Computed values

According to HSE06, Li₃BaSb₂ (C2/m, no. 12) has a computed band gap of 0.44 eV. According to r²SCAN+rVV10, In₄Al₃P₆Sb (Cm, no. 8) (+3% shear strain between [001] and [010]) has a computed smallest direct gap of 1.440 eV. At the r²SCAN level, Na₂BeO₂ (I4̄2d, no. 122) shows a formation energy of -1.91 eV atom⁻¹. According to r²SCAN, Li₂BaP₄ (Fddd, no. 70) has a B/G ratio of 2.15, a speed of longitudinal sound waves of 4.80 km s⁻¹, a shear wave velocity of 2.57 km s⁻¹, an average speed of sound of 2.87 km s⁻¹, a Debye temperature of 313 K and a minimum lattice thermal conductivity κ_min of 0.74 W/m-K.